{"compound": "CdI2-type HfSe₂", "system": "migration of the selenium vacancy, ion charge: -2, path: the easiest that leads in all three directions", "method": "r²SCAN+rVV10 on a learned potential's paths", "migration barrier in all three directions [eV]": 2.41}
{"compound": "TmNiAl4", "space_group": "Cmcm", "system": "Al migration by the interstitial mechanism, path: the easiest that leads in all three directions", "method": "r²SCAN on a learned potential's paths", "migration barrier in all three directions [eV]": 2.36}